First-principles data

La5Cu4AuAl15 (I4mm) by r2SCAN → N_5d(EF) of La in states/(eV·La atom) 0.48, N_4f(EF) of La in states/(eV·La atom) 0.056, N_3d(EF) of Cu in states/(eV·Cu atom) 0.057, N_5d(EF) of Au in states/(eV·Au atom) 0.055, N_3p(EF) of Al in states/(eV·Al atom) 0.19
Cs2PdC2 (P-3m1, #164) by r2SCAN → vibrational frequency with the highest IR intensity 297 cm-1, infrared intensity IIR of the strongest IR-active phonon 176 km/mol, ΣI_IR 376 km/mol, highest polar LO phonon frequency 505 cm-1
V2Zn (P2_1/m, #11) by r2SCAN → ⟨V_Bader⟩(V) 13.1 Å³, ⟨V_Bader⟩(Zn) 15.4 Å³
dipalladium silicide (I4/mmm, #139) by PBEsol (remark: without LO-TO splitting) → highest Γ-point phonon frequency 310 cm-1
graţianite (Bi2MnS4) by r2SCAN → hull distance 4 meV atom⁻¹, E_coh 3.42 eV per atom, volumetric mass density 5.94 g/cm^3, DFT+SOC formation energy -0.532 eV per atom
Al2Se5 (C2/m, #12), electrons as charge carriers by r2SCAN + SOC → peak thermoelectric power factor per relaxation time at 300 K 12 ×10¹⁰ W/(m K² s), peak thermoelectric power factor per relaxation time at 600 K 26 ×10¹⁰ W/(m K² s), peak thermoelectric power factor per relaxation time at 900 K 33 ×10¹⁰ W/(m K² s)
CsIn2NpCl6 (R3, #146) by r2SCAN+U → Np spin moment magnitude (with SOC) 3.56 μB, total spin magnetic moment with spin-orbit coupling 3.88 μB per formula unit
Y2GeO5(20-1) [C2/c] on a Ca3GeO(100) [Imma] substrate by r2SCAN+rVV10 → work of interfacial separation 1.39 J/m², smallest cross-interface atomic separation 2.22 Å, interfacial dipole shift 0.90 eV
Ca7Pt2Ag2 (Imm2, #44) by r2SCAN → imaginary part of the interband dielectric function at 3 eV 4.5, imaginary part of the interband dielectric function at 5 eV 3.8
BaCaSi (P4/nmm, #129), p-type transport by HSE06 + SOC → peak thermoelectric power factor per relaxation time at 300 K 10 ×10¹⁰ W/(m K² s), peak thermoelectric power factor per relaxation time at 600 K 26 ×10¹⁰ W/(m K² s), peak thermoelectric power factor per relaxation time at 900 K 48 ×10¹⁰ W/(m K² s)
Tl4PbTe3 (I4/mcm) by r2SCAN+rVV10 → electric field gradient Vzz at Tl -13.0 ×10²¹ V/m², η of the EFG at Tl 0.35, electric field gradient Vzz at Pb -5.51 ×10²¹ V/m², η of the EFG at Pb 0.00
SrYCu10 (Pmmm, #47) by r2SCAN → real permittivity ε′ at 633 nm -8.7, dielectric loss factor ε″ at 633 nm wavelength 9.3
TiFeZn4 (F-43m, #216) by r2SCAN → 400–700 nm absorption cross section per volume of a sphere in water in the small-particle limit 18 μm²/μm³, 700–1350 nm absorption cross section per volume of a sphere in water in the small-particle limit 3.2 μm²/μm³
diamond cubic Si (Fd-3m), interstitial N next to interstitial O by HSE06 (remark: shallow levels aren't counted) → max. stable charge state 1 e, most negative stable charge state -1 e
Cr2AlC(0001) [P6_3/mmc] on a Bi12SiO20(100) [I23] substrate by r2SCAN+rVV10 → smallest cross-interface atomic separation 1.91 Å, interfacial dipole shift 0.49 eV
Ni4Al3Ge (R3, #146), (01-12) facet, outermost layer Al, subsurface NiAl and, on the other side, outermost layer Ge, subsurface NiAl by r2SCAN → mean specific surface energy 1.94 J/m², mean surface stress (fxx + fyy)/2 (tension positive) 2.8 N/m